First-principles data

| compound | space group | method | calculated VBM–CBM gap [eV] | measured |
|---|---|---|---|---|
| 21R-SiC | R3m | HISS | 3.3 | band gap = 2.86 eV (21R, exciton energy gap, at 4.2 or 6 K) |